DFT results

Formula & Symmetry & System & Theory & Result \\
\hline
SbSe4I & #12 & - & vdW-DF-cx & mean atomic volume 28.2 A^3/atom \\
MgH2Te2 & #164 & - & r²SCAN+rVV10 & rigidity modulus 9 GPa; E-modulus 23 GPa \\
LuAlB4 & #65 & - & r2SCAN meta-GGA & rigidity modulus 161 GPa; E-modulus 376 GPa; Poisson's ratio σ 0.17; crystal density 6.95 g/cm³; bulk modulus of elasticity 184 GPa; universal elastic anisotropy index 0.81 \\
YSc2Cu4Si4 & Immm & - & r2SCAN meta-GGA & avg. Bader vol. (Y) 14.8 Å3; avg. Bader vol. (Sc) 10.8 Å3; avg. Bader vol. (Cu) 14.2 Å3; avg. Bader vol. (Si) 19.2 Å3 \\
Cu2PdF8 & #12 & - & r²SCAN+rVV10 & energy above the hull (EAH) 87 meV atom⁻¹; cohesive energy Ec 3.41 eV atom⁻¹; crystal density 4.89 g/cm³ \\
LaPtGe & P-6m2 & - & r2SCAN meta-GGA & avg. Bader vol. (La) 21.5 Å3; avg. Bader vol. (Pt) 26.5 Å3; avg. Bader vol. (Ge) 21.0 Å3 \\
GaAl4Sb5 & #44 & at 600 K & r²SCAN+rVV10 & frequency at 50% cumulative lattice thermal conductivity for 100 nm grains 62 cm⁻¹; frequency at 90% cumulative lattice thermal conductivity for 100 nm grains 116 cm⁻¹ \\
BaGe2O5 (barium digermanate) & #64 & at 300 K & r2SCAN meta-GGA & frequency at 50% cumulative lattice thermal conductivity for 100 nm grains 77 cm⁻¹; frequency at 90% cumulative lattice thermal conductivity for 100 nm grains 312 cm⁻¹ \\